DFT results

* Hf₅Ge₂Si₂ (Cmce): r2SCAN meta-GGA N(E_F) 0.58 per eV per atom
* Ca₂CoZnN (calcium cobalt zinc nitride) (P4/mmm): r2SCAN meta-GGA N(E_F) 0.51 per eV per atom
* Sr2CdZn4Sn3 (P-4m2): r2SCAN meta-GGA N(E_F) 0.28 per eV per atom
* Li₃Pt₂Ge₂ (lithium platinum germanide) (R3̄m): r2SCAN meta-GGA N(E_F) 0.30 per eV per atom
* intermetallic Ta₆MnAl (Pm3̄): r2SCAN meta-GGA N(E_F) 0.71 per eV per atom
* intermetallic Dy₂FeGa₈ (P4/mmm): r2SCAN meta-GGA N(E_F) 0.32 per eV per atom
* Fe₅Si (iron silicide) (C2/m): r2SCAN meta-GGA N(E_F) 0.47 per eV per atom
* intermetallic UCu₄Au (F4̄3m): r2SCAN meta-GGA N(E_F) 0.58 per eV per atom
* intermetallic Fe₄Pd₁₅Bi (P4/mmm): r2SCAN meta-GGA N(E_F) 0.42 per eV per atom
* YTiRuSi₂ (yttrium titanium ruthenium silicide) (I4̄m2): r2SCAN meta-GGA N(E_F) 0.32 per eV per atom
* intermetallic Nb₁₂PtSn₃ (Pmmm): r2SCAN meta-GGA N(E_F) 1.06 per eV per atom
* ordered Hf₀.₅Zr₀.₅Rh (Amm2): r2SCAN meta-GGA N(E_F) 0.62 per eV per atom
* Ni4GaAl3 (P4/mmm): r2SCAN meta-GGA N(E_F) 0.40 per eV per atom
* Cu₂NiS₃ (copper nickel sulfide) (Imm2): r2SCAN meta-GGA N(E_F) 0.69 per eV per atom
* intermetallic VW₂Al (Ama2): r2SCAN meta-GGA N(E_F) 0.42 per eV per atom
* La3YBi3 (P213): r2SCAN+rVV10 N(E_F) 0.57 per eV per atom
* Cu₃PS₄ (P4̄3m): r2SCAN meta-GGA N(E_F) 0.019 per eV per atom
* Ce2AgP2N (C2/m): r2SCAN meta-GGA N(E_F) 0.95 per eV per atom
* intermetallic Ag₄Ga (Fdd2): r2SCAN meta-GGA N(E_F) 0.25 per eV per atom
* VW3Mo6 (P21/m): r2SCAN meta-GGA N(E_F) 0.49 per eV per atom
* intermetallic Sr₂CuAu₂ (C2/m): r2SCAN meta-GGA N(E_F) 0.44 per eV per atom
* Rh₅SnP (rhodium tin phosphide) (P4/mmm): r2SCAN meta-GGA N(E_F) 0.72 per eV per atom
* Ba2Cu2SbP (P-6m2): r2SCAN+rVV10 N(E_F) 0.16 per eV per atom
* intermetallic Ta₃PdAg (I4mm): r2SCAN meta-GGA N(E_F) 0.53 per eV per atom
* intermetallic AgIn₁₂Ga₆ (R3̄): r2SCAN meta-GGA N(E_F) 0.39 per eV per atom
* Ir₂ZnGe (iridium zinc germanide) (P4/mmm): r2SCAN meta-GGA N(E_F) 0.33 per eV per atom
* V5WAl2 (Pbam): r2SCAN meta-GGA N(E_F) 0.73 per eV per atom
* CuAgAuZn (I-4m2): r2SCAN meta-GGA N(E_F) 0.27 per eV per atom
* intermetallic Ca₂Zn₃Ga₂ (C2/m): r2SCAN meta-GGA N(E_F) 0.42 per eV per atom
* La₃InGe₂ (lanthanum indium germanide) (Immm): r2SCAN meta-GGA N(E_F) 0.71 per eV per atom
* Ca₄In₃Ge (calcium indium germanide) (Pmm2): r2SCAN meta-GGA N(E_F) 0.48 per eV per atom
* BaAu₂SbSe₄ (I222): r2SCAN+rVV10 N(E_F) 0.32 per eV per atom